{"compound": "intermetallic CuAgAuZn", "space_group": "F-43m, #216", "method": "r2SCAN", "unit cell volume (Z = 4) [Å³]": 238.6}
{"compound": "Cu6ZnO8 (copper zinc oxide)", "space_group": "Fm-3m, #225", "method": "r2SCAN", "cell volume V [Å³]": 734.7, "number of formula units Z": 4}
{"compound": "NaGaAs (sodium gallium arsenide)", "space_group": "C2/m, #12", "method": "HSE12", "volume of the unit cell [Å³]": 279.7, "number of formula units Z": 4}
{"compound": "Ba2LaAg3O7", "space_group": "Pmmm", "method": "PBEsol", "unit cell volume (Z = 1) [Å³]": 200.6}
{"compound": "intermetallic Sr2Rh", "space_group": "Fm-3m, #225", "method": "r2SCAN", "volume of the unit cell (Z = 4) [Å³]": 386.9}
{"compound": "In2B4P3Sb3", "space_group": "P3m1, #156", "method": "r2SCAN", "conventional cell volume (12 atoms) [Å³]": 233.3}
{"compound": "ScRhH6 (scandium rhodium hydride)", "space_group": "R-3m, #166", "method": "revTPSS", "unit cell volume (hexagonal axes, Z = 3) [Å³]": 174.0}
{"compound": "Ti", "space_group": "P6/mmm, #191", "method": "PBEsol", "unit-cell volume [Å³]": 49.17, "number of atoms in the cell": 3, "volume per atom [Å³]": 16.39}